Simulation summary

[r²SCAN+D3(BJ)] Al₂PAs (P3m1, no. 156): conventional cell volume (4 atoms) = 85.85 Å³, volume per atom = 21.46 Å³
[r2SCAN] Ag₉Cu (P4/mmm, no. 123): conventional cell volume = 167.1 Å³, number of formula units Z = 1